Computed values

crystal, symmetry, theory, result
Ba4Pd3Au, #25, r2SCAN meta-GGA, stiffness matrix element C11 54.2 GPa; stiffness matrix element C12 27.1 GPa; stiffness matrix element C13 22.5 GPa; stiffness matrix element C22 51.0 GPa; stiffness matrix element C23 26.4 GPa; stiffness matrix element C33 45.4 GPa
Ru2ZrAl, #225, r2SCAN meta-GGA, stiffness matrix element C11 334 GPa; stiffness matrix element C12 137 GPa; stiffness matrix element C44 76.1 GPa